Within PBEsol0, the sodium gadolinium selenide NaGdSe₂ [R3̄m] ((0001) biaxial strain, ε = -2.4%) is found to have a magnetic moment per atom of 1.75 μB per atom.